Computed values

compound; space group; method; result
monoclinic C6H4CdNO5P; P2_1/c; r2SCAN+rVV10; "unit-cell volume 776.9 Å³; number of formula units Z 4; volume per atom 10.79 Å³"
LiPbInO4; Imma; r²SCAN; unit-cell volume (28 atoms) 379.4 Å³
cubic ZnN2O6; Pa-3; GGA-PBEsol; unit-cell volume (Z = 4) 421.0 Å³
trigonal Ni2Ga3; P-3m1; GGA-PBE; unit-cell volume (5 atoms) 70.80 Å³
rhombohedral Ge(SO4)2; R3; r²SCAN; "unit-cell volume (hexagonal axes) 1197 Å³; number of atoms in the cell 99"
ZnSiBiSb; R3m; r2SCAN+rVV10; "unit-cell volume (hexagonal axes) 345.7 Å³; number of formula units Z 3"
rhombohedral Ba2Pt; R-3m; PET-OMAD-S (machine-learned potential); unit-cell volume (hexagonal axes, 9 atoms) 389.2 Å³
tetragonal SmPt2Zn2; P4/mmm; HSE06; "unit-cell volume (5 atoms) 95.42 Å³; volume per atom 19.08 Å³"
monoclinic ordered Cd0.75Zn0.25Se; Cm; GGA-PBE; "unit-cell volume 895.4 Å³; number of atoms in the cell 32; volume per atom 27.98 Å³"
tetragonal Sr3Sn2O7; I4/mmm; r²SCAN; "unit-cell volume 341.3 Å³; number of atoms in the cell 24; volume per atom 14.22 Å³"
monoclinic Ca4Sn2S3O5; Pm; GGA-PBEsol; "unit-cell volume 241.2 Å³; number of formula units Z 1"
RbNpO4; P21/c; r²SCAN; "unit-cell volume 209.0 Å³; number of atoms in the cell 12"